Computed values

Compound	Symmetry	Method	Result
ScNi5Sb	P4/mmm, #123	r2SCAN meta-GGA	elastic shear modulus 56.9 GPa; Young's modulus 152 GPa; Poisson coefficient 0.33; mass per unit volume 7.92 g/cm^3; B 150 GPa; universal elastic anisotropy index 0.73
pyrochlore iron(III) fluoride	-	r2SCAN+U	elastic shear modulus 38 GPa; Young's modulus 95 GPa
La2Ir2Al3	C2/m	r2SCAN meta-GGA	elastic shear modulus 42.1 GPa; Young's modulus 111 GPa; Poisson coefficient 0.32; mass per unit volume 8.42 g/cm^3; B 102 GPa; universal elastic anisotropy index 1.2
Mg2CdO3	Immm	r2SCAN meta-GGA	elastic shear modulus 88 GPa; Young's modulus 221 GPa